DFT results

Y$_3$Pd$_3$Ga$_8$ in Immm, #71 by DFT (r2SCAN) -> ΔE$_{hull}$ 0.0 meV per atom, crystal binding energy relative to isolated atoms 4.16 eV atom⁻¹, total density of states (TDOS) at E$_F$ 0.37 per eV per atom, unrenormalized Sommerfeld coefficient γ$_0$ 12.2 mJ/(mol K²), density 7.53 g/cc
Cu$_2$ZnSe$_3$ in Cc, #9 by DFT (r2SCAN) -> ΔE$_{hull}$ 44 meV per atom, crystal binding energy relative to isolated atoms 3.18 eV atom⁻¹, total density of states (TDOS) at E$_F$ 0.66 per eV per atom, unrenormalized Sommerfeld coefficient γ$_0$ 9.36 mJ/(mol K²), density 5.66 g/cc
Au$_2$TiIn in Fm$\bar{3}$m, #225 by DFT (r2SCAN) -> ΔE$_{hull}$ 79 meV per atom, crystal binding energy relative to isolated atoms 3.82 eV atom⁻¹, total density of states (TDOS) at E$_F$ 0.38 per eV per atom, unrenormalized Sommerfeld coefficient γ$_0$ 3.56 mJ/(mol K²), density 12.78 g/cc, formation energy E$_f$ calculated with spin–orbit coupling (SOC) -0.359 eV atom⁻¹
Yb3AuIn3Ge2 in P-62m by DFT (r2SCAN) -> ΔE$_{hull}$ 0.0 meV per atom, crystal binding energy relative to isolated atoms 3.43 eV atom⁻¹, total density of states (TDOS) at E$_F$ 0.39 per eV per atom, unrenormalized Sommerfeld coefficient γ$_0$ 8.19 mJ/(mol K²), density 9.75 g/cc, formation energy E$_f$ calculated with spin–orbit coupling (SOC) -0.721 eV atom⁻¹
BaPt$_2$In$_3$ in C2/m, #12 by DFT (r2SCAN) -> ΔE$_{hull}$ 47 meV per atom, crystal binding energy relative to isolated atoms 4.15 eV atom⁻¹, total density of states (TDOS) at E$_F$ 0.39 per eV per atom, unrenormalized Sommerfeld coefficient γ$_0$ 5.46 mJ/(mol K²), density 10.04 g/cc, formation energy E$_f$ calculated with spin–orbit coupling (SOC) -0.696 eV atom⁻¹
ScTi$_4$N$_6$ in Cmcm, #63 by DFT (r2SCAN) -> ΔE$_{hull}$ 5 meV per atom, crystal binding energy relative to isolated atoms 6.52 eV atom⁻¹, total density of states (TDOS) at E$_F$ 0.15 per eV per atom, unrenormalized Sommerfeld coefficient γ$_0$ 4.0 mJ/(mol K²), density 4.80 g/cc
ScAgAl in P$\bar{6}$m2, #187 by DFT (r2SCAN) -> ΔE$_{hull}$ 23 meV per atom, crystal binding energy relative to isolated atoms 3.89 eV atom⁻¹, total density of states (TDOS) at E$_F$ 0.63 per eV per atom, unrenormalized Sommerfeld coefficient γ$_0$ 4.47 mJ/(mol K²), density 5.30 g/cc
Y$_4$Al$_2$O in I4/mmm, #139 by DFT (r2SCAN) -> ΔE$_{hull}$ 81 meV per atom, crystal binding energy relative to isolated atoms 4.91 eV atom⁻¹, total density of states (TDOS) at E$_F$ 0.33 per eV per atom, unrenormalized Sommerfeld coefficient γ$_0$ 5.46 mJ/(mol K²), density 4.19 g/cc
Hf$_6$Ru$_5$Ir in Immm, #71 by DFT (r2SCAN) -> ΔE$_{hull}$ 16 meV per atom, crystal binding energy relative to isolated atoms 7.28 eV atom⁻¹, total density of states (TDOS) at E$_F$ 0.36 per eV per atom, unrenormalized Sommerfeld coefficient γ$_0$ 10.2 mJ/(mol K²), density 14.47 g/cc, formation energy E$_f$ calculated with spin–orbit coupling (SOC) -0.890 eV atom⁻¹
LaRh$_4$Bi$_{12}$ in Im$\bar{3}$, #204 by r2SCAN+rVV10 -> ΔE$_{hull}$ 34 meV per atom, crystal binding energy relative to isolated atoms 3.70 eV atom⁻¹, total density of states (TDOS) at E$_F$ 0.56 per eV per atom, unrenormalized Sommerfeld coefficient γ$_0$ 22.4 mJ/(mol K²), density 11 g/cc, formation energy E$_f$ calculated with spin–orbit coupling (SOC) -0.237 eV atom⁻¹
Y2IrCu3Ge4 in P-4m2 by DFT (r2SCAN) -> ΔE$_{hull}$ 75 meV per atom, crystal binding energy relative to isolated atoms 4.81 eV atom⁻¹, total density of states (TDOS) at E$_F$ 0.35 per eV per atom, unrenormalized Sommerfeld coefficient γ$_0$ 8.2 mJ/(mol K²), density 8.32 g/cc, formation energy E$_f$ calculated with spin–orbit coupling (SOC) -0.549 eV atom⁻¹
BaCaCu2Ga2 in P-3m1 by DFT (r2SCAN) -> ΔE$_{hull}$ 79 meV per atom, crystal binding energy relative to isolated atoms 3.22 eV atom⁻¹, total density of states (TDOS) at E$_F$ 0.66 per eV per atom, unrenormalized Sommerfeld coefficient γ$_0$ 9.42 mJ/(mol K²), density 5.30 g/cc
BiScS$_2$ in R$\bar{3}$m, #166 by DFT (r2SCAN) -> ΔE$_{hull}$ 50 meV per atom, crystal binding energy relative to isolated atoms 4.47 eV atom⁻¹, total density of states (TDOS) at E$_F$ 0.14 per eV per atom, unrenormalized Sommerfeld coefficient γ$_0$ 1.32 mJ/(mol K²), density 5.34 g/cc, formation energy E$_f$ calculated with spin–orbit coupling (SOC) -1.400 eV atom⁻¹
MgVRh$_2$ in Fm$\bar{3}$m, #225 by DFT (r2SCAN) -> ΔE$_{hull}$ 63 meV per atom, crystal binding energy relative to isolated atoms 4.78 eV atom⁻¹, total density of states (TDOS) at E$_F$ 0.70 per eV per atom, unrenormalized Sommerfeld coefficient γ$_0$ 6.60 mJ/(mol K²), density 8.30 g/cc
Ba$_3$Bi$_2$RuO$_9$ in P$\bar{3}$c1, #165 by DFT (r2SCAN) -> ΔE$_{hull}$ 20 meV per atom, crystal binding energy relative to isolated atoms 4.84 eV atom⁻¹, total density of states (TDOS) at E$_F$ 0.13 per eV per atom, unrenormalized Sommerfeld coefficient γ$_0$ 4.7 mJ/(mol K²), density 7.58 g/cc, formation energy E$_f$ calculated with spin–orbit coupling (SOC) -1.944 eV atom⁻¹
TiFeSi$_2$ in Pbam, #55 by DFT (r2SCAN) -> ΔE$_{hull}$ 0.0 meV per atom, crystal binding energy relative to isolated atoms 5.24 eV atom⁻¹, total density of states (TDOS) at E$_F$ 0.47 per eV per atom, unrenormalized Sommerfeld coefficient γ$_0$ 4.44 mJ/(mol K²), density 5.19 g/cc
LaAg$_2$Al$_4$Si in P4/nmm, #129 by DFT (r2SCAN) -> ΔE$_{hull}$ 0.0 meV per atom, crystal binding energy relative to isolated atoms 3.93 eV atom⁻¹, total density of states (TDOS) at E$_F$ 0.23 per eV per atom, unrenormalized Sommerfeld coefficient γ$_0$ 4.40 mJ/(mol K²), density 5.24 g/cc
Fe$_2$SbS$_3$ in Pm, #6 by DFT (r2SCAN) -> ΔE$_{hull}$ 146 meV per atom, crystal binding energy relative to isolated atoms 3.77 eV atom⁻¹, total density of states (TDOS) at E$_F$ 0.22 per eV per atom, unrenormalized Sommerfeld coefficient γ$_0$ 3.12 mJ/(mol K²), density 5.70 g/cc, formation energy E$_f$ calculated with spin–orbit coupling (SOC) -0.318 eV atom⁻¹
Hf$_2$ZrPd$_4$As$_4$ in Pm, #6 by DFT (r2SCAN) -> ΔE$_{hull}$ 0.0 meV per atom, crystal binding energy relative to isolated atoms 5.09 eV atom⁻¹, total density of states (TDOS) at E$_F$ 0.09 per eV per atom, unrenormalized Sommerfeld coefficient γ$_0$ 2.3 mJ/(mol K²), density 9.81 g/cc, formation energy E$_f$ calculated with spin–orbit coupling (SOC) -0.873 eV atom⁻¹
Mn$_2$ZnN in Cmcm, #63 by DFT (r2SCAN) -> ΔE$_{hull}$ 16 meV per atom, crystal binding energy relative to isolated atoms 3.57 eV atom⁻¹, total density of states (TDOS) at E$_F$ 0.30 per eV per atom, unrenormalized Sommerfeld coefficient γ$_0$ 2.80 mJ/(mol K²), density 6.69 g/cc
La$_2$CuZn$_7$ in P$\bar{4}$m2, #115 by DFT (r2SCAN) -> ΔE$_{hull}$ 30 meV per atom, crystal binding energy relative to isolated atoms 2.53 eV atom⁻¹, total density of states (TDOS) at E$_F$ 0.59 per eV per atom, unrenormalized Sommerfeld coefficient γ$_0$ 13.8 mJ/(mol K²), density 6.97 g/cc
Y5Sn2Si2 in Cmce by DFT (r2SCAN) -> ΔE$_{hull}$ 33 meV per atom, crystal binding energy relative to isolated atoms 4.90 eV atom⁻¹, total density of states (TDOS) at E$_F$ 0.38 per eV per atom, unrenormalized Sommerfeld coefficient γ$_0$ 8.01 mJ/(mol K²), density 5.22 g/cc, formation energy E$_f$ calculated with spin–orbit coupling (SOC) -0.855 eV atom⁻¹
Sr$_3$AgGa$_3$ in C2/m, #12 by DFT (r2SCAN) -> ΔE$_{hull}$ 55 meV per atom, crystal binding energy relative to isolated atoms 2.82 eV atom⁻¹, total density of states (TDOS) at E$_F$ 0.71 per eV per atom, unrenormalized Sommerfeld coefficient γ$_0$ 11.69 mJ/(mol K²), density 4.81 g/cc
YScSbTe in R3m, #160 by r2SCAN+rVV10 -> ΔE$_{hull}$ 69 meV per atom, crystal binding energy relative to isolated atoms 4.80 eV atom⁻¹, total density of states (TDOS) at E$_F$ 0.50 per eV per atom, unrenormalized Sommerfeld coefficient γ$_0$ 4.72 mJ/(mol K²), density 5.80 g/cc, formation energy E$_f$ calculated with spin–orbit coupling (SOC) -1.336 eV atom⁻¹